Zn<sub>4</sub>S<sub>3</sub>Se (Cm, monoclinic)
functional: DFT-r2SCAN
lowest optical phonon at the zone centre (negative if imaginary): 64.36 cm⁻¹
mean electronic relative permittivity: 5.606
long-wavelength refractive index (mean over directions): 2.368

cobalt(III) phosphate (C222<sub>1</sub>, orthorhombic)
functional: r2SCAN+U shifted to the HSE06 gap
refractive index at long wavelengths: 1.80
electronic permittivity: 3.24
refractive index at 589 nm: 1.92
birefringence at long wavelengths: 0.005
birefringence at 589 nm: 0.019
Abbe number: 6.6

Ca<sub>3</sub>SiP<sub>4</sub> (Pnma, orthorhombic)
functional: r2SCAN shifted to the HSE06 gap
calculated onset above band gap: 0.18 eV
onset of direct absorption at 10 per μm: 2.26 eV
direct absorption at 589 nm: 1.2 per μm
efficiency of an ideal solar cell 0.5 μm thick by direct absorption: 18.7 %

CrMn<sub>3</sub>Li<sub>3</sub>O<sub>8</sub> (C2/m, monoclinic)
functional: r2SCAN+U
hole mass (along a): 4.2 m_e
hole mass (along b): 5.0 m_e

Sr<sub>3</sub>BaSi<sub>2</sub> (Pmc2<sub>1</sub>, orthorhombic), calculated at 300 K
functional: DFT-r2SCAN
frequency below which heat is carried in 100 nm grains (50%): 41 cm-1
frequency below which heat is carried in 100 nm grains (90%): 121 cm-1

Bi<sub>6</sub>O<sub>8</sub>F (R-3, rhombohedral)
functional: DFT-r2SCAN
states at the Fermi level: 0.24 per eV per atom

Mg2ScSe3 (C2/m)
functional: DFT-r2SCAN
formation energy: -1.50 eV/atom

CuBiS (P1, triclinic)
functional: r2SCAN + spin-orbit coupling
remark: The undoped crystal's own electrons and holes change the coefficient by 10 μV/K or more up to 10²¹ per cm³ at 300 K, up to 10²¹ at 600 K and up to 10²¹ at 900 K, and the second set's often at heavier doping and lower temperature too. Those values, of which some even have their sign reversed, hang on the overlap, and on giving electrons and holes the same relaxation time. r2SCAN can close a real gap. HSE06 gives these bands no gap
undoped Seebeck coefficient with scattering by density of states (300 K): -7 μV/K
undoped Seebeck coefficient with scattering by density of states (600 K): -20 μV/K
undoped Seebeck coefficient with scattering by density of states (900 K): -27 μV/K

InSb<sub>2</sub>Se<sub>4</sub>Br (C2/m, monoclinic)
functional: r2SCAN+rVV10
bulk modulus: 31 GPa

Co<sub>5</sub>Mn<sub>2</sub>Ti (I4/mmm, tetragonal)
functional: DFT-r2SCAN
magnetisation: 1.68 T
spin polarisation at Fermi level: -5 %

Ho2Zn17 (R-3m)
functional: DFT-r2SCAN
bulk modulus: 97 GPa

amorphous Sn36In28Zn18Zr18 oxide
functional: r2SCAN+rVV10
remark: a learned potential made the glass
Cahill-Pohl minimum thermal conductivity at 300 K: 0.98 W/(m K)
Cahill-Pohl minimum thermal conductivity at high temperature: 1.1 W/(m K)
longitudinal speed of sound: 5.36 km/s
transverse speed of sound: 2.75 km/s